Calculated properties

## Ag2Au3C3Ti4 (P63/mmc, No. 194)
DFT-PBEsol results
unit cell volume (Z = 2): 326.2 Å³

## cubic perovskite strontium stannate
DFT (r2SCAN) results
unit cell volume (5 atoms): 67.10 Å³
volume per atom: 13.42 Å³

## Al2CCd (P63/mmc, No. 194)
MACE-MPA-0 (machine-learned potential) results
unit cell volume: 117.6 Å³
number of atoms in the cell: 8

## LiHgI (Cmcm)
r²SCAN+rVV10 results
volume of the unit cell (Z = 8): 661.2 Å³

## G-phase Mg6Ni16Si7
r²SCAN+rVV10 results
cell volume V: 1397 Å³
number of atoms in the cell: 116
volume per atom: 12.04 Å³

## LiMo2N3 (P63/mmc, No. 194)
DFT (r2SCAN) results
volume of the unit cell: 115.0 Å³
number of formula units Z: 2
volume per atom: 9.580 Å³

## CuIn5S2Se6 (R3m, No. 160)
PET-MAD-S 1.6 (machine-learned potential) results
volume of the unit cell (hexagonal axes, 42 atoms): 1030 Å³

## BaCa2O3 (Immm, No. 71)
Hartree-Fock+SOC results
volume of the conventional unit cell (12 atoms): 204.8 Å³
volume per atom: 17.07 Å³

## Ga5NbRu6 (Cmmm, No. 65)
DFT (r2SCAN) results
unit cell volume (24 atoms): 332.2 Å³

## AgGaSn (R3m, No. 160)
DFT-PBEsol results
volume of the conventional unit cell (hexagonal axes, Z = 3): 185.3 Å³

## NiS5Zn4 (I-4, No. 82)
hybrid DFT (HSE06) results
unit cell volume: 394.8 Å³
number of formula units Z: 2

## NbO8Sc2Ta (I-4, No. 82)
r²SCAN+rVV10 results
cell volume V: 258.9 Å³
number of atoms in the cell: 24